1. La2ScAlO6 (P21/c, no. 14), magnesium at the aluminum position: r2SCAN with HSE06 band edges no-phonon line energy for electron trapping by the defect in charge state 0 5.42 eV, relaxation energy for electron capture in charge state 0 0.79 eV, avg. phonon energy (e⁻ capture at q = 0) 57 meV, S (Huang–Rhys, lower bound) for e⁻ capture at q = 0 13.9, classical barrier for electron capture by multiphonon emission at a center of charge 0 6.84 eV, photoluminescence peak energy for radiative recombination of a conduction-band electron with the defect in charge state 0 4.63 eV
2. titanite-type CaGe2O5 (C2/c, no. 15), calcium vacancy defect: r2SCAN with HSE06 band edges no-phonon line energy for electron trapping by the defect in charge state -1 3.03 eV, relaxation energy for electron capture in charge state -1 1.29 eV, avg. phonon energy (e⁻ capture at q = -1) 60 meV, S (Huang–Rhys, lower bound) for e⁻ capture at q = -1 21.3, classical barrier for electron capture by multiphonon emission at a center of charge -1 0.59 eV, photoluminescence peak energy for radiative recombination of a conduction-band electron with the defect in charge state -1 1.74 eV
3. MgGa2SnAs4 (I-42m, no. 121), magnesium vacancy defect: r2SCAN+rVV10 with HSE06 band edges zero-phonon line (ZPL) for hole capture at q = +1 0.63 eV, relaxation energy E_rel (hole capture, initial charge +1) 0.42 eV, ⟨ħω⟩ (h⁺ capture, initial q = +1) 14 meV, HR factor S, lower limit (h⁺ capture, charge state +1) 29.8, ΔEb (classical, nonradiative hole capture, q = +1) 0.03 eV
4. CsSbF6 (R-3), Si on Sb's site: r2SCAN with HSE06 band edges no-phonon line energy for electron trapping by the defect in charge state 0 3.20 eV, relaxation energy for electron capture in charge state 0 2.32 eV, avg. phonon energy (e⁻ capture at q = 0) 66 meV, classical barrier for electron capture by multiphonon emission at a center of charge 0 0.08 eV
5. NaPrTe2 (Fd-3m, no. 227), vanadium at the praseodymium position: r2SCAN+rVV10 with HSE06 band edges no-phonon line energy for electron trapping by the defect in charge state 0 0.83 eV, relaxation energy for electron capture in charge state 0 0.29 eV, avg. phonon energy (e⁻ capture at q = 0) 14 meV, S (Huang–Rhys, lower bound) for e⁻ capture at q = 0 20.6, classical barrier for electron capture by multiphonon emission at a center of charge 0 0.25 eV, photoluminescence peak energy for radiative recombination of a conduction-band electron with the defect in charge state 0 0.54 eV
6. GaAlTe3 (Cc, no. 9), fluorine at the tellurium position, site 4a at 0.4 0.08 0.65: r2SCAN+rVV10 with HSE06 band edges (remark: further charges may be stable) no-phonon line energy for electron trapping by the defect in charge state +1 0.73 eV, relaxation energy for electron capture in charge state +1 0.71 eV, avg. phonon energy (e⁻ capture at q = +1) 19 meV, S (Huang–Rhys, lower bound) for e⁻ capture at q = +1 38.4, classical barrier for electron capture by multiphonon emission at a center of charge +1 0.00 eV
7. Ga2Si2O7 (P21/c), interstitial O: r2SCAN with HSE06 band edges (remark: further charges may be stable) zero-phonon line (ZPL) for hole capture at q = -2 3.01 eV, ΔEb (classical, nonradiative hole capture, q = -2) 0.33 eV
8. Bi2P4O13 (C2/c, no. 15), lithium interstitial: r2SCAN with HSE06 band edges zero-phonon line (ZPL) for hole capture at q = 0 4.78 eV, relaxation energy E_rel (hole capture, initial charge 0) 2.11 eV, ⟨ħω⟩ (h⁺ capture, initial q = 0) 45 meV, ΔEb (classical, nonradiative hole capture, q = 0) 0.85 eV, free-to-bound emission peak (radiative hole capture, initial q = 0) 2.67 eV, emission FWHM at 300 K for hole capture in charge state 0 0.86 eV
9. orthorhombic Ca3AsN, carbon at the arsenic position: r2SCAN with HSE06 band edges no-phonon line energy for electron trapping by the defect in charge state 0 1.13 eV, relaxation energy for electron capture in charge state 0 0.41 eV, avg. phonon energy (e⁻ capture at q = 0) 39 meV, S (Huang–Rhys, lower bound) for e⁻ capture at q = 0 10.6, classical barrier for electron capture by multiphonon emission at a center of charge 0 0.31 eV, photoluminescence peak energy for radiative recombination of a conduction-band electron with the defect in charge state 0 0.71 eV
10. Al2SbAs (P-4m2, no. 115), antimony-on-aluminum antisite: HSE06 hybrid DFT no-phonon line energy for electron trapping by the defect in charge state +2 0.77 eV, relaxation energy for electron capture in charge state +2 0.24 eV, avg. phonon energy (e⁻ capture at q = +2) 25 meV, S (Huang–Rhys, lower bound) for e⁻ capture at q = +2 9.7, classical barrier for electron capture by multiphonon emission at a center of charge +2 0.30 eV, photoluminescence peak energy for radiative recombination of a conduction-band electron with the defect in charge state +2 0.53 eV
11. PbAs2O6 (P-31m, no. 162), oxygen self-interstitial: r2SCAN with HSE06 band edges zero-phonon line (ZPL) for hole capture at q = -1 2.22 eV, relaxation energy E_rel (hole capture, initial charge -1) 2.83 eV, ⟨ħω⟩ (h⁺ capture, initial q = -1) 9 meV, HR factor S, lower limit (h⁺ capture, charge state -1) 300.2, ΔEb (classical, nonradiative hole capture, q = -1) 0.03 eV
12. β-Li3PO4 (Pmn21, no. 31), oxygen self-interstitial: r2SCAN with HSE06 band edges zero-phonon line (ZPL) for hole capture at q = -1 4.08 eV, relaxation energy E_rel (hole capture, initial charge -1) 2.89 eV, ⟨ħω⟩ (h⁺ capture, initial q = -1) 35 meV, HR factor S, lower limit (h⁺ capture, charge state -1) 83.4, ΔEb (classical, nonradiative hole capture, q = -1) 0.12 eV, free-to-bound emission peak (radiative hole capture, initial q = -1) 1.19 eV
13. ZnBeTe2 (Pmn21, no. 31), zinc-on-tellurium antisite, site 2a at 0 0.1 0.38: r2SCAN+rVV10 with HSE06 band edges no-phonon line energy for electron trapping by the defect in charge state 0 1.35 eV, relaxation energy for electron capture in charge state 0 0.27 eV, avg. phonon energy (e⁻ capture at q = 0) 31 meV, S (Huang–Rhys, lower bound) for e⁻ capture at q = 0 8.7, classical barrier for electron capture by multiphonon emission at a center of charge 0 1.09 eV, photoluminescence peak energy for radiative recombination of a conduction-band electron with the defect in charge state 0 1.09 eV
14. baghdadite (Ca3ZrSi2O9), calcium vacancy defect, site 4e at 0.36 0.08 0.39: r2SCAN with HSE06 band edges no-phonon line energy for electron trapping by the defect in charge state -1 4.48 eV, relaxation energy for electron capture in charge state -1 1.28 eV, avg. phonon energy (e⁻ capture at q = -1) 73 meV, S (Huang–Rhys, lower bound) for e⁻ capture at q = -1 17.6, classical barrier for electron capture by multiphonon emission at a center of charge -1 2.00 eV, photoluminescence peak energy for radiative recombination of a conduction-band electron with the defect in charge state -1 3.20 eV
15. BaHf2O5 (C2/m, no. 12), aluminum at the hafnium position, site 4i at 0.29 0 0.13: r2SCAN with HSE06 band edges no-phonon line energy for electron trapping by the defect in charge state 0 4.17 eV, relaxation energy for electron capture in charge state 0 1.64 eV, avg. phonon energy (e⁻ capture at q = 0) 59 meV, S (Huang–Rhys, lower bound) for e⁻ capture at q = 0 27.7, classical barrier for electron capture by multiphonon emission at a center of charge 0 0.97 eV, photoluminescence peak energy for radiative recombination of a conduction-band electron with the defect in charge state 0 2.52 eV
16. LiTaF6 (R-3, no. 148), hafnium at the tantalum position: r2SCAN with HSE06 band edges (remark: further charges may be stable) no-phonon line energy for electron trapping by the defect in charge state 0 4.62 eV, avg. phonon energy (e⁻ capture at q = 0) 37 meV, S (Huang–Rhys, lower bound) for e⁻ capture at q = 0 60.3, classical barrier for electron capture by multiphonon emission at a center of charge 0 0.64 eV, photoluminescence peak energy for radiative recombination of a conduction-band electron with the defect in charge state 0 2.39 eV
17. Bi2TeS2 (R3m), Eu on Bi's site, site 3a at 0 0 0.21: r2SCAN+rVV10 with HSE06 band edges zero-phonon line (ZPL) for hole capture at q = -1 0.65 eV, relaxation energy E_rel (hole capture, initial charge -1) 0.13 eV, free-to-bound emission peak (radiative hole capture, initial q = -1) 0.51 eV, emission FWHM at 300 K for hole capture in charge state -1 0.20 eV
18. CdZnSe2 (I-42d, no. 122), cadmium self-interstitial: r2SCAN+rVV10 with HSE06 band edges (remark: further charges may be stable) zero-phonon line (ZPL) for hole capture at q = +1 1.69 eV, relaxation energy E_rel (hole capture, initial charge +1) 0.37 eV, free-to-bound emission peak (radiative hole capture, initial q = +1) 1.33 eV, emission FWHM at 300 K for hole capture in charge state +1 0.33 eV
19. AgSO3F (P21, no. 4), nitrogen at the oxygen position, site 2a at 0.06 0.27 0.75: r2SCAN with HSE06 band edges (remark: further charges may be stable) no-phonon line energy for electron trapping by the defect in charge state 0 2.12 eV, relaxation energy for electron capture in charge state 0 0.92 eV, avg. phonon energy (e⁻ capture at q = 0) 71 meV, classical barrier for electron capture by multiphonon emission at a center of charge 0 0.40 eV, photoluminescence peak energy for radiative recombination of a conduction-band electron with the defect in charge state 0 1.21 eV, PL FWHM (300 K, electron capture, initial charge 0) 0.64 eV
20. Bi4(P2Se6)3 (P-1, no. 2), nitrogen at the selenium position, site 2i at 0.3 0.19 0.24: r2SCAN+rVV10 with HSE06 band edges (remark: further charges may be stable) no-phonon line energy for electron trapping by the defect in charge state 0 1.72 eV, relaxation energy for electron capture in charge state 0 0.61 eV, avg. phonon energy (e⁻ capture at q = 0) 23 meV, S (Huang–Rhys, lower bound) for e⁻ capture at q = 0 26.2, classical barrier for electron capture by multiphonon emission at a center of charge 0 0.50 eV, photoluminescence peak energy for radiative recombination of a conduction-band electron with the defect in charge state 0 1.11 eV
21. SiS2 (P21/c, no. 14), silicon-on-sulfur antisite, site 4e at 0.23 0.61 0.51: r2SCAN+rVV10 with HSE06 band edges (remark: further charges may be stable) no-phonon line energy for electron trapping by the defect in charge state +1 2.60 eV, relaxation energy for electron capture in charge state +1 0.61 eV, avg. phonon energy (e⁻ capture at q = +1) 36 meV, S (Huang–Rhys, lower bound) for e⁻ capture at q = +1 16.7, classical barrier for electron capture by multiphonon emission at a center of charge +1 1.65 eV, photoluminescence peak energy for radiative recombination of a conduction-band electron with the defect in charge state +1 2.00 eV
22. Na6MgS4 (P63mc), interstitial S: r2SCAN with HSE06 band edges zero-phonon line (ZPL) for hole capture at q = -1 2.52 eV, relaxation energy E_rel (hole capture, initial charge -1) 1.80 eV
23. PrInO3 perovskite, iron at the indium position: r2SCAN with HSE06 band edges no-phonon line energy for electron trapping by the defect in charge state +1 2.82 eV
24. NiAs-type BaO (P63/mmc, no. 194), strontium at the barium position: r2SCAN with HSE06 band edges no-phonon line energy for electron trapping by the defect in charge state +1 3.43 eV, relaxation energy for electron capture in charge state +1 0.89 eV, avg. phonon energy (e⁻ capture at q = +1) 36 meV, S (Huang–Rhys, lower bound) for e⁻ capture at q = +1 25.1, classical barrier for electron capture by multiphonon emission at a center of charge +1 1.79 eV, photoluminescence peak energy for radiative recombination of a conduction-band electron with the defect in charge state +1 2.53 eV